Simulation summary

According to r2SCAN+rVV10, GeAsSe glass (atomic ratio Ge:As:Se = 35:17:48) (remark: a learned potential made the glass; this method failed its lab check; its conductivities tend to be low) has an AF thermal conductivity at 100 K of 0.161 W/(m·K), an AF thermal conductivity at 150 K of 0.172 W/(m·K), an AF thermal conductivity at 200 K of 0.177 W/(m·K), an AF thermal conductivity at 250 K of 0.180 W/(m·K), an AF thermal conductivity at 400 K of 0.183 W/(m·K) and an AF thermal conductivity at 500 K of 0.184 W/(m·K). At the r2SCAN+rVV10 level, amorphous Si70H30 at 1.919 g/cm³ (remark: a learned potential made the glass; this method failed its lab check; its conductivities tend to be low) shows an AF thermal conductivity at 100 K of 0.300 W/(m·K), an AF thermal conductivity at 150 K of 0.382 W/(m·K), an AF thermal conductivity at 200 K of 0.431 W/(m·K), an AF thermal conductivity at 250 K of 0.462 W/(m·K), an AF thermal conductivity at 400 K of 0.505 W/(m·K) and an AF thermal conductivity at 500 K of 0.517 W/(m·K). According to r2SCAN+rVV10, Si:H glass (73 at.% Si and 27 at.% H, ρ = 2.288 g/cm³) (remark: a learned potential made the glass; this method failed its lab check; its conductivities tend to be low) has an AF thermal conductivity at 600 K of 0.661 W/(m·K). According to r2SCAN+rVV10, SiC:H glass (76 at.% Si, 6 at.% C and 18 at.% H, ρ = 2.363 g/cm³) (remark: a learned potential made the glass; the alloy has partly unmixed; this method failed its lab check; its conductivities tend to be low) has an AF thermal conductivity at 600 K of 0.700 W/(m·K). According to r2SCAN+rVV10, Si₁₉.₃Al₁₀.₂Ca₈.₃O₆₂.₂ glass (remark: a learned potential made the glass; this method failed its lab check; its conductivities tend to be low) has an AF thermal conductivity at 600 K of 1.13 W/(m·K). At the r2SCAN+rVV10 level, Si₁₉.₄P₈.₂Al₅.₃O₆₇.₂ glass (remark: a learned potential made the glass; this method failed its lab check; its conductivities tend to be low) shows an AF thermal conductivity at 600 K of 1.01 W/(m·K). According to r2SCAN+rVV10, melt-quenched amorphous Se0.48S0.26As0.16Te0.1 (remark: a learned potential made the glass; this method failed its lab check; its conductivities tend to be low) has an AF thermal conductivity at 100 K of 0.125 W/(m·K), an AF thermal conductivity at 150 K of 0.130 W/(m·K), an AF thermal conductivity at 200 K of 0.132 W/(m·K), an AF thermal conductivity at 250 K of 0.134 W/(m·K), an AF thermal conductivity at 400 K of 0.135 W/(m·K) and an AF thermal conductivity at 500 K of 0.135 W/(m·K). According to r2SCAN+rVV10, Ta₂₁.₁La₁₀.₄O₆₈.₅ glass (remark: a learned potential made the glass; this method failed its lab check; its conductivities tend to be low) has an AF thermal conductivity at 600 K of 0.747 W/(m·K). At the r2SCAN+rVV10 level, AgSbTeSe glass (atomic ratio Ag:Sb:Te:Se = 23:23:27:27) (remark: a learned potential made the glass; this method failed its lab check; its conductivities tend to be low) shows an AF thermal conductivity at 600 K of 0.177 W/(m·K). At the r2SCAN+rVV10 level, amorphous Al66Zr34 oxide (remark: a learned potential made the glass; this method failed its lab check; its conductivities tend to be low) shows an AF thermal conductivity at 600 K of 1.40 W/(m·K). According to r2SCAN+rVV10, GeAsSeS glass (atomic ratio Ge:As:Se:S = 50:17:24:9) (remark: a learned potential made the glass; this method failed its lab check; its conductivities tend to be low) has an AF thermal conductivity at 600 K of 0.232 W/(m·K).